crystal & space group & functional & absorption cross section per unit volume of a small sphere in water from 400 to 700 nm [μm²/μm³] & absorption cross section per unit volume of a small sphere in water from 700 to 1350 nm [μm²/μm³] \\
\hline
SrIrSn2 & Cmcm & DFT-r2SCAN & 18 & 8.2 \\